Calculated properties

Hg2Zn2STe3 in P1 by PET-OMat-S+D3(BJ) (machine-learned potential) → volume of the unit cell 233.5 Å³, number of formula units Z 1
Th3P4-type hafnium(IV) nitride by r2SCANh → volume of the unit cell 300.7 Å³, number of atoms in the cell 28
YGa2Ge2 in P-3m1 by r2SCAN → volume of the unit cell 105.2 Å³, number of atoms in the cell 5
CuBiS2 in P3m1 by PBE → volume of the unit cell (4 atoms) 97.34 Å³
NaHgI3 in C2/m by PBEsol → volume of the unit cell 784.0 Å³, number of formula units Z 4, volume per atom 39.20 Å³
D022 Mn3Ga in I4/mmm by PET-OMat-S (machine-learned potential) → volume of the unit cell (8 atoms) 99.60 Å³, volume per atom 12.45 Å³
PdV2O6 in C2/m by MACE-MPA-0 (machine-learned potential) → volume of the unit cell 301.0 Å³, number of formula units Z 2
cubic Laves phase lanthanum dialuminide by SCAN → volume of the unit cell (24 atoms) 535.7 Å³
Sr2Ag8ZnHg in P-6m2 by PET-OMat-S (machine-learned potential) → volume of the unit cell 271.8 Å³, number of formula units Z 1
InTeI in P2_1/c by PBE+D3(BJ) → volume of the unit cell 453.0 Å³, number of atoms in the cell 12
TiSiC2 in P3m1 by HSE06 → volume of the unit cell (4 atoms) 46.05 Å³
NbAl2 in P2/m by PBEsol → volume of the unit cell (6 atoms) 95.52 Å³
Ti2As in I4/mmm by r2SCAN → volume of the unit cell (12 atoms) 190.8 Å³
InGa2Al3SbP5 in R3 by PBEsol → volume of the unit cell (hexagonal axes) 805.2 Å³, number of formula units Z 3
NaRhBi in P4/nmm by r2SCAN → volume of the unit cell 138.8 Å³, number of formula units Z 2
Co3AlFe2 in P-3m1 by PET-OMat-S (machine-learned potential) → volume of the unit cell 69.45 Å³, number of atoms in the cell 6
MnSbO3 in P4mm by rev-vdW-DF2 → volume of the unit cell 61.60 Å³, number of formula units Z 1, volume per atom 12.32 Å³
Pt3Ni4 in R3m by PBEsol → volume of the unit cell (hexagonal axes, 21 atoms) 267.5 Å³
RbNa2BN2 in I4/mmm by PBEsol+D3(BJ) → volume of the unit cell (Z = 2) 180.5 Å³
Bi12RhTa2IO28 in P1 by HSE06 → volume of the unit cell (Z = 1) 657.8 Å³, volume per atom 14.95 Å³
Si4C in I4_1/amd by PBEsol → volume of the unit cell 312.1 Å³, number of formula units Z 4
Sc2TaNbO8 in P2 by r2SCAN → volume of the unit cell (12 atoms) 140.7 Å³
CSi3 in Cm by PBEsol → volume of the unit cell (16 atoms) 229.7 Å³
Pd3AuSn in C2/c by MACE-MPA-0 (machine-learned potential) → volume of the unit cell (Z = 4) 337.9 Å³
Y3Sc2SiTe5 in C2/m by HSE06 → volume of the unit cell (22 atoms) 645.8 Å³
NbPBr in P3m1 by rev-vdW-DF2 → volume of the unit cell 64.24 Å³, number of formula units Z 1
cubic zirconium vanadate in Pa-3 by HSE06 → volume of the unit cell (Z = 4) 702.4 Å³
molybdenum ditelluride (MoTe2) in P2_1/m by PBE+D3(BJ) → volume of the unit cell (Z = 4) 291.0 Å³
Li2AgIn in F-43m by PET-OMat-S (machine-learned potential) → volume of the unit cell 286.6 Å³, number of formula units Z 4
Pt2CoCu4 in C2/m by EAM (force field) → volume of the unit cell 172.0 Å³, number of atoms in the cell 14
Ta5Nb3C8 in R3m by PBE → volume of the unit cell (hexagonal axes, 48 atoms) 539.7 Å³
Sc3AlB4 in Pmmm by r2SCAN → volume of the unit cell 97.20 Å³, number of formula units Z 1